1. Ca1 Hf1 Na2 Te4 (space group P2/m): PBEsol unit cell volume (8 atoms) 236.8 Å³, volume per atom 29.60 Å³
2. C4 Sc2 Ta3 (space group C2/m): r²SCAN unit cell volume (18 atoms) 230.0 Å³
3. B1 Co2 (space group I4/mcm): MACE-MPA-0 (machine-learned potential) unit cell volume (Z = 4) 103.5 Å³
4. Cd1 Hg1 S1 Se1 (space group P3m1): PET-OMAD-S (machine-learned potential) unit cell volume 106.8 Å³, number of formula units Z 1
5. SrP2 (space group P21/m): r²SCAN unit cell volume (6 atoms) 138.2 Å³, volume per atom 23.03 Å³
6. Al1 As3 Ga3 Sb1 (space group R3m): HSE06 unit cell volume (hexagonal axes) 584.1 Å³, number of formula units Z 3
7. P1 Ru1 W1 (space group Pnma): r²SCAN unit cell volume (12 atoms) 161.2 Å³
8. Au1 Cu1 Sn2 Sr1 (space group P1): PBEsol unit cell volume 116.7 Å³, number of formula units Z 1
9. Ba2Mo3Sb3 (space group P-6m2): r2SCAN+rVV10 unit cell volume 444.6 Å³, number of atoms in the cell 16
10. Cd1 La6 Ru6 Zn2 (space group Immm): PET-OMat-S (machine-learned potential) unit cell volume (Z = 2) 673.0 Å³
11. Cd2 Se3 Zn1 (space group I$\bar{4}$m2): Stillinger-Weber (force field) unit cell volume 311.2 Å³, number of formula units Z 2
12. Cu2SnS2Te (space group Imm2): PET-OMAD-S (machine-learned potential) unit cell volume 263.2 Å³, number of formula units Z 2
13. In1 Na1 Sn2 (space group C222$_{1}$): r²SCAN unit cell volume (16 atoms) 483.5 Å³
14. TaCuAgAl (space group F-43m): r²SCAN unit cell volume 247.4 Å³, number of formula units Z 4
15. Mo1 S1 Te1 (space group R3m): LDA unit cell volume (hexagonal axes, Z = 3) 180.7 Å³
16. Au3 Bi1 (space group Pmmn): MACE-MPA-0 (machine-learned potential) unit cell volume (Z = 2) 172.9 Å³
17. Au1 B2 Zr2 (space group Cmmm): PET-MAD-S 1.6 (machine-learned potential) unit cell volume 141.7 Å³, number of atoms in the cell 10
18. Hf1 N4 Si2 (space group R$\bar{3}$m): r²SCAN unit cell volume (hexagonal axes, Z = 3) 246.3 Å³
19. AgGaTe2 (space group I-42d): r²SCAN (remark: doubtful) unit cell volume (Z = 4) 490.5 Å³
20. As1 Cr1 Pd1 (space group P$\bar{6}$2m): r²SCAN unit cell volume 140.2 Å³, number of formula units Z 3
21. Ni5 Sc4 Zr1 (space group P4/mmm): r2SCAN+rVV10 unit cell volume 156.3 Å³, number of atoms in the cell 10, volume per atom 15.63 Å³
22. ordered Nb$_{3}$Al$_{0.5}$Ga$_{0.5}$ (space group Pm$\bar{3}$): PET-MAD-S 1.6 (machine-learned potential) unit cell volume 139.5 Å³, number of atoms in the cell 8, volume per atom 17.44 Å³
23. Ir1 Si1 (space group P4/nmm): PBEsol unit cell volume 54.97 Å³, number of atoms in the cell 4
24. Bi6 O16 P2 Ti1 (space group C2): r²SCAN unit cell volume 690.5 Å³, number of atoms in the cell 50